{"compound": "Hf-Ni compound Hf2Ni", "space_group": "I4/mcm", "method": "r2SCAN", "unit cell volume [Å³]": 212.6, "number of atoms in the cell": 12}
{"compound": "Ni4SiGeO8", "space_group": "F-43m", "method": "LDA", "unit cell volume [Å³]": 513.6, "number of atoms in the cell": 56, "volume per atom [Å³]": 9.172}
{"compound": "stannite Cu2ZnGeSe4", "space_group": "I-42m", "method": "HSE06+D3", "unit cell volume (16 atoms) [Å³]": 337.6, "volume per atom [Å³]": 21.10}
{"compound": "indium gallium aluminum antimonide (InGa3Al2Sb6)", "space_group": "Cm", "method": "PET-MAD-S 1.6 (machine-learned potential)", "unit cell volume [Å³]": 722.3, "number of formula units Z": 2}